Computed values

We ran r²SCAN+U on Fr2WF7 in C2/c, no. 15 and found that its total magnetic moment per formula unit is 1.0 μB.

When W6Co16Si7 in Fm-3m, no. 225 is calculated with r2SCAN, the magnetic moment per formula unit is 17.00 μB.

When BiPtAlSe4 in Cmc2_1, no. 36 is calculated with r²SCAN+rVV10, the net moment is 0.00 μB/formula unit.

We ran r²SCAN+U on Li2LaCu3Ru2O12 in Pn-3 (remark: the magnetic order is undecided) and found that its total magnetization is 3.0 μB per formula unit.

When HfVS3Se in Pm is calculated with PBEsol+SOC (remark: another spin order may be lower), the total magnetic moment is 1.04 μB per formula unit.

We ran r²SCANh on InGa4Al5Sb8As2 in P2 and found that its total spin moment is 0.00 μB/formula unit.

We ran HSE06 on CdZnGe2As4 in I-42m, no. 121 and found that its total magnetic moment is 0.00 μB/formula unit.

We ran r²SCAN+rVV10 on ZnBe3Te4 in R3m, no. 160 and found that its magnetic moment is 0.00 μB/formula unit.

We ran r2SCAN on La2Ni3 in Immm and found that its magnetic moment is 0.00 μB per formula unit.

When Pd2Pt2Ni7 in C2/m, no. 12 is calculated with PBEsol (remark: another spin order may be lower), the magnetic moment is 6.07 μB per formula unit.

When TlSbS2 in R-3m is calculated with HSE06, the total magnetic moment is 0.00 μB/formula unit.

We ran r²SCAN+rVV10 on AgSbTe2 in P-3m1, no. 164 and found that its net magnetic moment is 0.00 μB/formula unit.